DFT results

According to r2SCAN+rVV10 with HSE06 band edges, a film of YPt₃(100) on Te(101̄0) (remark: this method failed a lab check: a barrier's change between two metals on one substrate) has a ΦBn of 0.44 eV and a ΦBp of -0.03 eV. According to r2SCAN+U, monoclinic BiMnO₄ (bismuth manganese oxide) (space group P2/c, No. 13) has a crystallographic density Dx of 7.10 g/cm^3. At the r2SCAN with hybrid band edges level, InGaAs₂ covered by a-Zr₀.₈Dy₀.₂O₁.₉ (remark: a learned potential made the glass; this method failed its lab check; 4f levels left out) shows a conduction band offset (insulator relative to the semiconductor) of 2.407 eV and a valence band offset (semiconductor relative to the insulator) of 2.639 eV. At the r2SCAN+rVV10 level, hexagonal Rb₃TeSe (space group P6̄, No. 174) shows a first-neighbor distance r(Se–Se) of 2.41 Å, a dNN(Rb–Se) of 3.40 Å and a dNN(Rb–Te) of 3.66 Å. At the PBEsol+U level, monoclinic ScIrO₄ (scandium iridium oxide) (space group P2₁/c, No. 14) shows a total (electronic + ionic) dielectric constant of 35. At the r2SCAN on a learned potential's paths level, Sr vacancy diffusion in monoclinic SrIrO₄ (strontium iridium oxide) (space group C2/c, No. 15) (ion charge: 2, path: the easiest that leads in all three directions) shows a 3D migration barrier of 1.14 eV. At the r2SCAN+SOC level, the (010) facet of monoclinic Zr-Rh-Au compound Zr₂RhAu₆ (space group C2/m, No. 12) (3.8-Å-thick slab) shows a density of states within about 0.2 eV of the Fermi energy of 0.402 states/eV per atom. At the DFT (r2SCAN) level, trigonal Pd₂SbTe₃ (space group P3̄m1, No. 164) shows a computed VBM–CBM gap of 0.0 eV. At the r2SCAN+rVV10 with HSE06 band edges level, the SrN₆(001)/MgMoN₂(101̄2) heterojunction shows a valence band offset (film relative to the substrate) of -2.99 eV and a conduction band offset (film relative to the substrate) of 0.650 eV. According to DFT (r2SCAN), monoclinic NaLa₂RuO₆ (sodium lanthanum ruthenium oxide) (space group C2/m, No. 12) (remark: not the ground state; doubtful) has an electron effective mass of 1.54 m_e. At the DFT (r2SCAN) level, monoclinic Ba₃Pd₄Ge₂ (barium palladium germanide) (space group C2/m, No. 12) shows a worst-axis resistivity scaling figure of merit ρ0 × λ of 95.8 ×10⁻¹⁶ Ω m². According to hybrid DFT (HSE06), orthorhombic LiVWS₄ (lithium vanadium tungsten sulfide) (space group Pmma, No. 51) has a computed VBM–CBM gap of 1.2 eV. At the DFT (r2SCAN) level, cubic Sr-Rh-Cu-Zn compound Sr₂RhCuZn₆ (space group Fm3̄m, No. 225) shows a reflectivity (450 nm) of 52 %, a reflectivity (550 nm) of 43 %, a reflectivity (633 nm) of 45 % and a reflectivity (650 nm) of 46 %. According to DFT (r2SCAN), cubic V-Rh-Al compound V₆RhAl (space group Pm3̄, No. 200) has an incompressibility of 204 GPa. At the r2SCAN with spin–orbit coupling level, n-type carriers in tetragonal In₂AlAs₃ (indium aluminum arsenide) (space group I4̄m2, No. 119) shows a thermoelectric power (TEP) at 600 K with doping of 1e+18 per cubic centimetre of -243 uV/K and a thermoelectric power (TEP) at 600 K with doping of 1e+19 per cubic centimetre of -94 uV/K. According to r2SCAN+U, CuCoV2O7 (space group P1) has a Pugh's ductility index (B/G) of 2.62, a compressional wave velocity of 5.83 km/s, a transverse acoustic velocity of 2.93 km/s, a mean sound speed of 3.29 km/s, a Debye characteristic temperature of 429 K and a minimum lattice contribution to the thermal conductivity of 1.2 W m⁻¹ K⁻¹. According to r2SCAN+rVV10, trigonal Bi₄SiSe₇ (space group P3̄m1, No. 164) has an energy separation between the two highest valence bands of 0.10 eV. At the DFT (r2SCAN) level, BaAu6Al (space group R-3m) shows a density of states at the Fermi level of 0.22 per eV per atom. According to DFT (r2SCAN), Zr2MnGe2 (space group P4/mbm) has a real relative permittivity (n² − k²) at 633 nm of 5.0 and an imaginary part of the dielectric function at 633 nm of 17. According to r2SCAN with HSE06 band edges, Znᵢ in 4H-ZnS (remark: further charges may be stable) has a zero-phonon line (ZPL) for hole capture at q = +1 of 2.26 eV, a relaxation energy E_rel (hole capture, initial charge +1) of 0.84 eV, a peak photon energy emitted if hole capture by the +1 charge state is radiative of 1.42 eV and a full width at half maximum of the emission band at 300 K for hole capture at charge +1 of 0.51 eV. At the DFT (r2SCAN) level, Ti4Fe (space group I4/mmm) shows a mean atomic volume of 15 A^3/atom. According to r2SCAN+rVV10, C7H5IO (space group P21/c) has an E_above_hull of 242 meV/atom, an atomization energy per atom of 5.06 eV per atom, a crystallographic density Dx of 2.32 g/cm^3 and a formation energy per atom including spin-orbit coupling of -0.059 eV per atom. At the DFT (r2SCAN) level, monoclinic La-Ni-Zn compound La₃Ni₂Zn₂ (space group C2/m, No. 12) shows a principal component of the electric field gradient at the nickel site of 6.63 ×10²¹ V/m², a ηQ(Ni) of 0.85, an unsigned quadrupole coupling constant (QCC) of Ni of 26.0 MHz, a highest ν_NQR(Ni) of 14.5 MHz, a principal component of the electric field gradient at the zinc site of -5.86 ×10²¹ V/m² and a ηQ(Zn) of 0.59. According to Boltzmann equation in r2SCAN, tetragonal InO (indium oxide) (space group I4/mmm, No. 139) has a ratio of coherence conductivity κc to total lattice thermal conductivity κL at 300 K (BTE with the r2SCAN functional) of 1.23 %, a ratio of maximum to minimum directional lattice thermal conductivity at 300 K from the Boltzmann transport equation with the r2SCAN functional of 1.24, a lattice thermal conductivity along the least conductive direction at 300 K (BTE, r2SCAN) of 20.37 W m⁻¹ K⁻¹, an average relative linewidth ⟨Γ/ω⟩ at 300 K from the r2SCAN phonon Boltzmann equation of 1.85 % and an avg. lattice thermal conductivity (LTC) at 300 K with the r2SCAN meta-GGA of 23.6 W m⁻¹ K⁻¹. At the DFT (r2SCAN) level, the (010) surface of Y2FeCo2 (space group Cmce) shows a work function of 2.9 eV. At the r2SCAN and r2SCAN+rVV10 level, KF·2H2O (space group Pmc21) (remark: signs depend on the cell's orientation) shows an ionic contribution to the Pockels coefficient r23 of 0.67 pm/V, an ionic contribution to the Pockels coefficient r42 of 0.44 pm/V, an ionic contribution to the Pockels coefficient r33 of -0.17 pm/V, an ionic contribution to the Pockels coefficient r51 of -0.13 pm/V and an ionic contribution to the Pockels coefficient r13 of -0.04 pm/V. According to DFT (r2SCAN), rhombohedral HfTi₂C (hafnium titanium carbide) (space group R3̄m, No. 166) has a DOS at EF with SOC of 0.68 per eV per atom and a cohesive energy with SOC of 6.23 eV per atom. According to DFT (r2SCAN), Sc2HgB3 (space group R-3m) has an E_f of -0.7 eV per atom. According to SCAN, Ni2AuSi (space group P4/mmm) (on the lattice of Ni2AuGa) (remark: doubtful) has a density of states within about 0.2 eV of the Fermi energy of 0.717 states/eV per atom and a highest spin moment of any atom of 0.000 μ_B. According to DFT (r2SCAN), triclinic Li₇Nb₁₂O₂₄ (lithium niobium oxide) (space group P1̄, No. 2) has a shear elastic modulus of 71.7 GPa, an elastic modulus of 180 GPa, a Poisson ratio of 0.26, a crystallographic density Dx of 5.49 g/cm^3, a bulk modulus under hydrostatic loading of 98.6 GPa and a universal elastic anisotropy index of 4.4. According to PET-OMAD-S+D3(BJ) (machine-learned potential), monoclinic ordered Zn₀.₅Cd₂.₅BeS₂Te₂ (space group Cm, No. 8) has a mean atomic volume of 25 A^3/atom. According to DFT (r2SCAN), tetragonal Ta-Nb-Mn compound TaNb₂Mn₃ (space group P4/mmm, No. 123) has an elastic stiffness constant C11 of 471 GPa, an elastic stiffness constant C12 of 123 GPa, an elastic stiffness constant C13 of 123 GPa, an elastic stiffness constant C33 of 471 GPa, an elastic stiffness constant C44 of 84.4 GPa and an elastic stiffness constant C66 of 85.1 GPa.